First-principles data

Compound	Symmetry	System	Theory	Density of states within about 0.2 eV of the Fermi level [states/eV per atom]
NiCo3Rh2Ti2	Fmmm	uniaxially strained by +2.4% along [001]	mBEEF	0.754